We ran r²SCAN on HfTaMo (space group Imma) and found that its imaginary part of the dielectric constant due to interband transitions at 3 eV is 19 and its imaginary part of the dielectric constant due to interband transitions at 5 eV is 8.9.
When monoclinic Ti8MoBi2 (space group C2/m, no. 12) is calculated with r²SCAN, the net magnetic moment μ is 0.00 μB per atom.